monoclinic AuSbO₃ (C2/m) by r2SCAN+rVV10 => calculated band gap 0.00 eV
KFeF4 (P21/c) by hybrid DFT (HSE06) => calculated band gap 4.86 eV
rhombohedral MgHgO₂ (R3̄m) by G0W0 with spin-orbit coupling => calculated band gap 3.39 eV
BaHg2CdS4 (I222) by r2SCAN+rVV10 => calculated band gap 1.71 eV
trigonal ScGa₃O₆ (P3̄m1) by TPSS => calculated band gap 2.26 eV
tetragonal NaGaTe₂ (I4/mcm) by hybrid DFT (HSE06) => calculated band gap 0.92 eV
orthorhombic Cr₂SeTe (Pmn2₁), [100] axis strained uniaxially by +1.6% by DFT-LDA => calculated band gap 0.00 eV
rhombohedral Ga₄Br₇ (R3̄m) by DFT (r2SCAN) => calculated band gap 2.40 eV
delafossite CuInO2 (R-3m) by hybrid DFT (HSE06) => calculated band gap 1.64 eV
fcc Ca (Fm-3m), -3% biaxial strain in the (001) plane by PBE+D3(BJ) => calculated band gap 0.00 eV; vs observed: unstrained Ca (fcc, Fm-3m): band gap = 0 eV (a metal, no gap)
tetragonal TlGaCl₄ (I4₁/a) by hybrid DFT (HSE06) => calculated band gap 5.11 eV
β-Mg3As2 (P-3m1), start: r²SCAN by GW (G0W0 from r2SCAN) => calculated band gap 1.97 eV; vs observed: Mg3As2 (cubic, Ia-3): band gap = 2.6 eV